Calculated properties

DFT-HSE06 run on dysprosium oxide (Dy2O3) (Ia-3, no. 206), aluminum-on-dysprosium substitution (Al_Dy), 8a position with (x, y, z) = (0, 0, 0) (remark: further charges may be stable; 4f levels left out) finished: (+3/+2) thermodynamic transition level above the valence band edge = 0.44 eV, (+3/+2) thermodynamic transition level below the conduction band edge = 5.04 eV, (+2/0) thermodynamic transition level above the valence band edge = 0.80 eV, (+2/0) thermodynamic transition level below the conduction band edge = 4.68 eV
PBE0 run on alpha-quartz SiO2 (P3221), C on O's site next to interstitial Na (remark: C_O–Na_i(+2) may not be converged; C_O–Na_i(+1) is lower with its parts further apart) finished: (+2/+1) thermodynamic transition level above the valence band edge = 1.87 eV
DFT-HSE06 run on monoclinic hafnium oxide (P2_1/c, no. 14), scandium-tungsten pair (Sc_Hf–W_Hf) finished: (−1/−2) thermodynamic transition level above the valence band edge = 5.11 eV, (−1/−2) thermodynamic transition level below the conduction band edge = 0.58 eV